Computed values

According to r2SCAN, Ti₂Ni₃PdAl₂ (space group P4̄m2, tetragonal) has a nearest neighbours (Ti–Ni) of 2.53 Å, a nearest neighbours (Ni–Al) of 2.56 Å and a nearest neighbours (Pd–Al) of 2.60 Å. According to r2SCAN+rVV10, VO(PO₄) (vanadium oxyphosphate) (space group C2/m, monoclinic) has an exfoliation energy of 21.9 meV/Å², an exfoliation energy of 60 meV/atom, an exfoliation energy without relaxing the layer of 28.1 meV/Å² and a layer ionisation energy of 8.05 eV. According to r2SCAN+rVV10, Tl2PuBr2Cl4 (space group C2/m) has an effective density of valence states at 300 K of 2.7e+20 per cm³, a distance to the next valence band of its spin of 0.00 eV and a distance to the valence top of the other spin of 0.37 eV. According to PBEsol, Na₄Be₄AsP₃ (space group I4mm, tetragonal) (remark: without LO-TO splitting) has a highest zone-center phonon frequency of 580 cm-1.